Computed values

[r2SCAN meta-GGA] Na3Sc2PuS6 (space group C2/m): unit cell volume = 512.9 Å³, number of atoms in the cell = 24, volume per atom = 21.37 Å³
[r2SCAN meta-GGA] MgZn4Se2Te3 (space group R3m): unit-cell volume (hexagonal axes, 30 atoms) = 813.3 Å³, volume per atom = 27.11 Å³
[r2SCAN meta-GGA] Zr3TaN2 (space group Cmcm): unit cell volume = 368.4 Å³, number of atoms in the cell = 24, volume per atom = 15.35 Å³
[DFT (PBEsol)] FrCs3I4 (space group Cmmm): unit cell volume = 904.2 Å³, number of atoms in the cell = 16, volume per atom = 56.51 Å³
[OFR2] Y2Cu2S (space group P-6m2): unit cell volume = 99.90 Å³, number of formula units Z = 1
[r2SCAN+U] CrF2 (space group P-1): conventional cell volume (12 atoms) = 163.1 Å³
[DFT (PBEsol)] TaV5O12 (space group C2/m): volume of the unit cell = 362.0 Å³, number of formula units Z = 2
[DFT (PBE)] Cd3MgZn2S4Se2 (space group P3m1): unit cell volume = 297.1 Å³, number of formula units Z = 1
[optB88-vdW] LuHBrI (space group P-3m1): unit cell volume (Z = 2) = 184.3 Å³
[HSEsol] LiTl2F3 (space group Cmcm): conventional cell volume (24 atoms) = 387.6 Å³
[vdW-DF3-opt2] Ag3AuTe2 (space group R32): unit-cell volume (hexagonal axes, 18 atoms) = 514.3 Å³
[DFT (PBEsol)] PbHfO3 (space group R3m): volume of the unit cell (hexagonal axes, Z = 3) = 213.6 Å³, volume per atom = 14.24 Å³
[HSE06 hybrid DFT] Ta5Mn (space group P4/mmm): unit-cell volume (Z = 1) = 101.2 Å³, volume per atom = 16.86 Å³
[PET-OMat-S (machine-learned potential)] Al6NAs5 (space group P3m1): unit cell volume = 255.0 Å³, number of formula units Z = 1, volume per atom = 21.25 Å³
[PET-OMAD-S (machine-learned potential)] AlGaP2 (space group P-4m2): cell volume (4 atoms) = 81.17 Å³, volume per atom = 20.29 Å³
[r2SCAN+rVV10] NaBe(CO3)(OH) (space group P2_1): unit cell volume (16 atoms) = 151.4 Å³
[r2SCAN meta-GGA] HgCd2ZnO4 (space group Pmn2_1): volume of the unit cell = 245.1 Å³, number of formula units Z = 2, volume per atom = 15.32 Å³
[DFT-LDA] ScB2P3 (space group Cmcm): cell volume V (24 atoms) = 323.2 Å³, volume per atom = 13.46 Å³
[r2SCAN meta-GGA] CaLaN3 (space group Cmcm): unit cell volume = 310.4 Å³, number of atoms in the cell = 20, volume per atom = 15.52 Å³
[r2SCAN+rVV10] Ga2As2Te5 (space group P-3m1): volume of the conventional unit cell = 241.7 Å³, number of formula units Z = 1
[DFT (PBEsol)] Ti3SnO4 (space group Imm2): cell volume = 181.0 Å³, number of atoms in the cell = 16, volume per atom = 11.31 Å³
[MACE-MPA-0 (machine-learned potential)] CaNbO3 (space group I4/mcm): volume of the unit cell (Z = 4) = 255.3 Å³, volume per atom = 12.77 Å³
[r2SCAN+U] Cs3Li2PuBr8 (space group P-3m1): unit cell volume = 541.0 Å³, number of atoms in the cell = 14
[optB88-vdW] Ba2SrSiCl2 (space group Immm): cell volume = 418.5 Å³, number of atoms in the cell = 12, volume per atom = 34.87 Å³